Within r2SCAN+rVV10 shifted to the HSE06 gap, trigonal Ca3Te2S in No. 164 is found to have a RI (long-wavelength limit) of 2.36, an ε_∞ of 5.57, a refractive index at 589 nm of 2.51, a birefringence Δn at long wavelengths of 0.010, a refractive-index anisotropy at 589 nm of 0.003 and a threshold energy for direct absorption of 1 per micrometer of 3.23 eV.

Within r2SCAN, monoclinic Rb4GeO4 in No. 14 is found to have an elastic modulus c44 of 7.9 GPa, an elastic modulus c55 of 15.7 GPa, an elastic modulus c66 of 6.6 GPa, an elastic modulus c15 of -1.5 GPa, an elastic modulus c25 of -0.7 GPa and an elastic modulus c35 of -1.9 GPa.

Within r2SCANh, rhombohedral Ca6La6ScGa6Al6Hf6SbO48 in No. 148 is found to have a calculated E_g (direct) of 3.05 eV, a crystallographic density D_x of 5.90 g/cm3 and a signed distance to the hull of all other phases (positive above) of 12 meV/atom.

Bi3GaS6 in Cmc21 was studied in r2SCAN+rVV10, where its upper bound on the polarization switching barrier equals 222 meV/atom, its upper limit on the depth of the polar energy well equals 222 meV/atom, its upper bound on the ideal switching field equals 203 MV/cm and its total-energy difference E(nonpolar reference) − E(polar) equals 222 meV/atom.

A complex of a titanium-on-gallium substitution and the gallium vacancy in β-Ga2O3 was studied in HSE06 (remark: v_Ga(+2) can rearrange into a lower defect; the host may rearrange around v_Ga(+2); v_Ga can rearrange into a lower defect), where its E_b (Fermi level at the host's own trapped hole's level, positive if bound) equals -1.46 eV.

orthorhombic La5Si2P2 in No. 64 was studied in r2SCAN+rVV10 (remark: metallic, and in good metals electrons carry most of the heat), where its bulk modulus divided by modulus of rigidity equals 2.30, its longitudinal speed of sound equals 4.42 km/s, its transverse acoustic velocity equals 2.32 km/s, its Debye velocity equals 2.59 km/s, its Θ_D equals 258 K and its minimum lattice thermal conductivity equals 0.56 W m⁻¹ K⁻¹.

Within r2SCAN+rVV10, Ba4PtHgI2 in P2/m is found to have a NN Ba–Pt separation of 3.12 Å, a NN Ba–Hg separation of 3.32 Å and a NN Ba–I separation of 3.62 Å.

Within r2SCAN+U, orthorhombic NiSe2O5 in No. 60 is found to have a NN Se–O separation of 1.67 Å and a NN Ni–O separation of 2.06 Å.

tetragonal CsAgC2 in No. 131 was studied in r2SCAN, where its electric field gradient V_zz at Cs equals -0.46 ×10²¹ V/m², its EFG asymmetry parameter η at the Cs site equals 0.00, its magnitude of the Cs quadrupole coupling constant equals 0.038 MHz, its highest nuclear quadrupole resonance frequency of cesium equals 0.008 MHz, its electric field gradient V_zz at Ag equals -39.7 ×10²¹ V/m² and its EFG asymmetry parameter η at the Ag site equals 0.06.

orthorhombic Sc2Fe3Ge4 in No. 69 was studied in r2SCAN, where its elastic modulus c11 equals 208 GPa, its elastic modulus c12 equals 54.1 GPa, its elastic modulus c13 equals 36.2 GPa, its elastic modulus c22 equals 187 GPa, its elastic modulus c23 equals 58.5 GPa and its elastic modulus c33 equals 250 GPa.

Mg2V4B9 in P-3m1 was studied in r2SCAN, where its degree of elongation of the equilibrium particle shape equals 1, its equilibrium morphology flatness equals 4.13, its largest {hkl} Wulff area fraction equals 64 %, its average surface energy γ_avg of the Wulff particle equals 1.23 J/m^2, its formation energy at a particle size of 5 nm equals -0.494 eV/atom and its particle sphericity from the Wulff construction equals 0.68.

Within r2SCAN with HSE06 band edges, a nitrogen self-interstitial in orthorhombic LiSi2N3 in No. 36 is found to have a trap level E_t − E_v (-/2-) of 3.96 eV, a trap depth E_c − E_t (-/2-) of 2.55 eV, a trap level E_t − E_v (2-/3-) of 4.28 eV and a trap depth E_c − E_t (2-/3-) of 2.23 eV.

C10H10ClFN2OS in P-1 was studied in r2SCAN+rVV10, where its ΔE_hull equals 263 meV/atom, its atomisation energy per atom equals 4.79 eV/atom and its crystallographic density D_x equals 1.63 g/cm3.

orthorhombic CoPd in No. 65 was studied in r2SCAN, where its electronic DOS at the Fermi energy equals 0.93 per eV per atom.

orthorhombic Ti8Co2CuC8 in No. 67 was studied in PBEsol+DMFT at 600 K with a fixed double counting, where its proportion of states on the magnetic ions at the poorer edge of the DMFT band gap, defined as 0 if the gap is absent or set by a broad band equals 0.00 %.

Fe6Co5Pt in P-3m1 was studied in r2SCAN, where its lattice parameter a equals 4.073 Å and its lattice parameter c equals 9.980 Å.

Within PBEsol, orthorhombic SbAl2NAs2 in No. 44 is found to have an atomic volume of 20 Å³/atom.

Within r2SCAN+U, monoclinic ZnFeSnF6 in No. 5 is found to have an electric field gradient V_zz at Zn of 2.92 ×10²¹ V/m², an EFG asymmetry parameter η at the Zn site of 0.28, a magnitude of the Zn quadrupole coupling constant of 8.62 MHz, a highest nuclear quadrupole resonance frequency of zinc of 2.55 MHz, an electric field gradient V_zz at Fe of 15.9 ×10²¹ V/m² and an EFG asymmetry parameter η at the Fe site of 0.10.

monoclinic Ca5CdO6 in No. 12 was studied in HSE06, where its calculated E_gap equals 4.8 eV.

Within HSE06, the (112) surface of Zn2SeS in P-4m2 (ending in Zn2SeS over Zn2SeS, from the bulk band edges) is found to have an E_vac − E_VBM of 6.5 eV.

Within r2SCAN, tetragonal K2BaCeF8 in No. 119 is found to have an electric field gradient V_zz at F of 4.10 ×10²¹ V/m² and an EFG asymmetry parameter η at the F site of 0.06.

orthorhombic Na5SbS4Br2 in No. 38 was studied in HSE06, where its calculated E_gap equals 3.4 eV.

Within r2SCAN, Cu4ZnO3 in P63/mmc is found to have a crystallographic density D_x of 7.53 g/cm3, a signed distance to the hull of all other phases (positive above) of 214 meV/atom, an atomisation energy per atom of 3.78 eV/atom and an electronic DOS g(E_F) of 0.53 per eV per atom.

Within r2SCAN+SOC, monoclinic CdSn2Te2Se in No. 5 (fixed PbSn2Te2Se cell) is found to have a DOS within ~0.4 eV of E_F of 0.101 states/eV per atom.

triclinic CaCr(CO3)2 in No. 2 was studied in r2SCAN+U and HSE06, where its low-frequency dielectric constant equals 12.

rhombohedral PbCdS2 in No. 166 was studied in r2SCAN, where its occupied S 3p band center relative to the valence band maximum equals -2.69 eV.

MgPb2Ge2S5 in R3m (on the lattice of MgPb2Sn2S5) was studied in PET-OMat-S (machine-learned potential) (remark: without LO-TO splitting), where its ω_max(Γ) equals 278 cm⁻¹.

Within r2SCAN+rVV10, rhombohedral Na2AgPmBr6 in No. 146 (remark: 4f levels left out) is found to have a ΔE_hull of 41 meV/atom and a crystallographic density D_x of 4.32 g/cm3.

Within HSE06, trigonal EuMg2Sb2 in No. 164 is found to have an ε_∞ of 9.56, a refraction index of 3.09, an optical anisotropy Δn of 0.012, a normal-incidence reflectance below the band gap of 0.261 and an optical polarizability of 25.7 Å³ per formula unit.

Within HSE06 with spin–orbit coupling, orthorhombic PtSiSb in No. 61 is found to have a carrier concentration n = p in the undoped material at room temperature of 9.9e+15 cm⁻³, a carrier concentration n = p in the undoped material at 600 K of 1.6e+18 cm⁻³ and a carrier concentration n = p in the undoped material at 900 K of 1.2e+19 cm⁻³.

Within r2SCAN, In2SnS4 in Pnma is found to have a number of 3p electrons per sulfur atom in filled states of 4.6 and an occupied S 3p band center relative to the valence band maximum of -3.01 eV.

Within HSE06, hexagonal CaCrSb in No. 189 is found to have a calculated E_g (direct) of 0.70 eV.